Calculated properties

Task: estimate the DFT (LDA) result for ZnMoN2 (space group P63/mmc).
Answer: cell volume (8 atoms) 75.86 Å³

Task: estimate the DFT-r2SCAN result for WRuB6 (space group Imm2).
Answer: conventional cell volume (Z = 2) 135.4 Å³

Task: estimate the DFT-PBE result for EuSiO3 (space group Pm-3m).
Answer: volume of the unit cell 51.60 Å³, number of atoms in the cell 5 and volume per atom 10.32 Å³

Task: estimate the PBE+D3(BJ) result for Bi2Te3 (space group R-3m).
Answer: volume of the conventional unit cell (hexagonal axes) 504.4 Å³ and number of atoms in the cell 15